Compound  Symmetry  System  Functional  Paramagnetic DFT+DMFT gap [eV]  max. long-lived local moment m_z (DMFT, PM phase) [Bohr magnetons]  Largest unscreened (instantaneous) local moment along one axis within DMFT [Bohr magnetons]
MnHf(BO3)2  R-3  double counting: following, kelvin: 600  PBEsol+DMFT at 600 K, paramagnetic  4.8  4.9  4.89
Na1 Ni1 O2  P2_1/c  double counting: following, kelvin: 600  PBEsol+DMFT at 600 K, paramagnetic  0.0  1.0  1.38